{"compound": "Sc2Cr2O7", "space_group": "C2/m", "method": "r2SCAN+U", "largest spin moment within a sphere [μB]": 1.49}
{"compound": "La3YAg4Te8", "space_group": "P1", "method": "r2SCAN", "hole mass (harmonic mean over directions) [m_e]": 0.498, "highest zone-centre vibration of the computed cell [cm⁻¹]": 174.2, "energy of mixing from YAgTe2 and LaAgTe2 in the P212121 structure [meV/atom]": 3.526}
{"compound": "Zn2ScNO2", "space_group": "Cmc21", "method": "PBE0", "lowest optical phonon at the zone centre (negative if imaginary) [cm⁻¹]": 124.3}
{"compound": "Mg3Pt12Al", "space_group": "P4/mmm", "method": "r2SCAN", "bulk modulus [GPa]": 215}
{"compound": "Cu2ZnSnTe3Se", "space_group": "Cm", "system": "free carriers (electrons)", "method": "r2SCAN with spin–orbit coupling", "remark": "The undoped crystal's own electrons and holes change the coefficient by 10 μV/K or more up to 10¹⁹ per cm³ at 300 K, up to 10²⁰ at 600 K and up to 10²⁰ at 900 K, and the second set's often at heavier doping and lower temperature too. Those values, of which some even have their sign reversed, hang on the overlap, and on giving electrons and holes the same relaxation time. r2SCAN can close a real gap. HSE06 gives these bands a gap of 0.27 eV", "highest power factor over relaxation time (300 K) [×10¹⁰ W/(m K² s)]": 2.8, "highest power factor over relaxation time (600 K) [×10¹⁰ W/(m K² s)]": 10, "highest power factor over relaxation time (900 K) [×10¹⁰ W/(m K² s)]": 19}
{"compound": "La8Ge3AsTe4", "space_group": "R-3m", "method": "r2SCAN+rVV10", "states at Fermi level with spin-orbit coupling [per eV per atom]": 0.20}
{"compound": "YB12/CdZnTe2(110) metal-semiconductor junction", "method": "r2SCAN", "interface energy [J/m²]": 1.62}
{"compound": "Rb4PbMg3F12", "space_group": "Im-3m", "method": "r2SCAN", "energy above hull [meV/atom]": 39, "cohesive energy [eV/atom]": 4.37, "density [g/cm³]": 4.60, "formation energy with spin-orbit coupling [eV/atom]": -3.275}
{"compound": "P63/mmc NbSe2(0001) on Pnma CuSbS2(001)", "method": "r2SCAN+rVV10", "remark": "this method failed a lab check: work of separation", "work of separation [J/m²]": 0.392}
{"compound": "NbIr/AlGaN2(000-1) metal-semiconductor junction", "method": "r2SCAN", "interface energy [J/m²]": 0.48}
{"compound": "Sc6PtSn2", "space_group": "P-62m", "method": "r2SCAN", "colour CIELAB (L*)": 70, "colour CIELAB (a*)": -1, "colour CIELAB (b*)": 2, "colour CIELAB (C*)": 2}
{"compound": "Ba2Ag3Au4In", "space_group": "P-4m2", "method": "r2SCAN", "mean Bader charge (Ba) [e]": 1.38, "mean Bader charge (Ag) [e]": -0.08, "mean Bader charge (Au) [e]": -0.73, "mean Bader charge (In) [e]": 0.40}
{"compound": "scheelite-type YVO4", "system": "N-for-O substitution (N_O), under the most favorable growth conditions for the defect", "method": "r2SCAN with HSE06 band edges", "remark": "further charges may be stable", "formation energy with Fermi level in mid gap [eV]": 2.82}
{"compound": "La2Pt3Sb", "space_group": "Fmmm", "method": "r2SCAN", "colour CIELAB (L*)": 76, "colour CIELAB (a*)": 2, "colour CIELAB (b*)": 0.00, "colour CIELAB (C*)": 2}
{"compound": "BaMnS2", "space_group": "Cmcm", "experiment": "BaMnS2 (SrZnO2 type, Pnma): density 4.11 g/cm³ (pycnometry)", "method": "r2SCAN+rVV10", "energy above hull [meV/atom]": 0.0, "cohesive energy [eV/atom]": 4.78, "density [g/cm³]": 4.27}
{"compound": "Zn2AlNS2", "space_group": "Cmc21", "method": "TPSSh", "theoretical smallest direct gap [eV]": 3.272}
{"compound": "Cd4MnS4Se", "space_group": "I-4", "system": "spins ferromagnetic", "method": "r2SCAN", "theoretical band gap [eV]": 1.16}
{"compound": "amorphous Ta54Si30Al8La8 oxide", "method": "r2SCAN+rVV10", "remark": "a learned potential made the glass", "mean Born charge (Al) [e]": 3.09, "mean Born charge (La) [e]": 4.25, "mean Born charge (O) [e]": -2.14, "mean Born charge (Si) [e]": 3.72, "mean Born charge (Ta) [e]": 5.56}
{"compound": "C11H10BrN3O", "space_group": "P-1", "method": "r2SCAN+rVV10", "energy of formation [eV per atom]": -0.04}
{"compound": "fcc Cu(110) on an orthorhombic MgB7(011) substrate", "method": "r2SCAN+rVV10", "remark": "this method failed a lab check: work of separation", "work of separation [J/m²]": 3.19}
{"compound": "Nb2Rh2InSb", "space_group": "I-42d", "system": "holes in the valence band", "method": "HSE06 with spin–orbit coupling", "highest power factor over relaxation time (with a coefficient of at least 100 microvolt per K, 300 K) [×10¹⁰ W/(m K² s)]": 5.5}
{"compound": "AlGeSe", "space_group": "R-3m", "method": "r2SCAN+rVV10", "bulk over shear modulus": 1.64, "longitudinal sound speed [km/s]": 4.09, "transverse sound speed [km/s]": 2.37, "mean sound speed [km/s]": 2.63, "Debye temperature [K]": 271, "minimum lattice thermal conductivity [W/(m K)]": 0.59}
{"compound": "zinc-blende GaN", "space_group": "F-43m", "system": "-1.2% (110) biaxial strain", "experiment": "unstrained GaN (cubic, F-43m): band gap 3.3 eV", "method": "HSE06", "theoretical band gap [eV]": 3.11}
{"compound": "Ti10AlSb5", "space_group": "I422", "method": "r2SCAN", "band centre from the Fermi level (filled shells, Sb 5p) [eV]": -3.96}